Computed values

With DFT-r2SCAN, we obtain for Pd2Pt8Sb (C2/m) an energy of formation of -0.1 eV per atom. With DFT-r2SCAN, we obtain for LuMoO₄ (No. 2) (without spin polarization) an energy of formation of -2.8 eV per atom. Calculations on LaAg2GeSb (P4/nmm) with PET-OMat-S (machine-learned potential) yield an energy of formation of -0.5 eV per atom. Calculations on BSb₃N (No. 150) with DFT-PBEsol yield an energy of formation of -0.5 eV per atom. With DFT-r2SCAN, we obtain for V₂GaC (No. 160) an energy of formation of -0.6 eV per atom. Calculations on Ni₃Ge₂ (No. 166) with DFT-r2SCAN yield an energy of formation of -0.3 eV per atom. Calculations on YAuAgMg (No. 216) with optB86b-vdW yield an energy of formation of -0.6 eV per atom. With DFT-r2SCAN, we obtain for Sr₂IrPtAl₄ (No. 38) an energy of formation of -0.8 eV per atom. Calculations on gamma-SrRh₂As₂ with DFT-r2SCAN yield an energy of formation of -0.9 eV per atom. With DFT-r2SCAN, we obtain for FeNi4Zn3 (P4/mmm) an energy of formation of -0.2 eV per atom. With DFT (LDA), we obtain for GaAl₃N₃Sb (No. 38) (remark: doubtful: it includes the strain energy of another functional's geometry) an energy of formation of -0.8 eV per atom. With DFT-HSE06, we obtain for RbScSSe (No. 160) an energy of formation of -1.8 eV per atom. With r2SCAN+rVV10, we obtain for LuTiO₃I (No. 12) an energy of formation of -3.1 eV per atom. With PBE0, we obtain for Ba₇YbO₂(O₂)₇ (No. 8) an energy of formation of -1.9 eV per atom. Calculations on LaSc₂Te₄ (No. 63) with r2SCAN+rVV10 yield an energy of formation of -1.6 eV per atom. With DFT-PBEsol, we obtain for AuCuIn2S4 (I-4) an energy of formation of -0.4 eV per atom.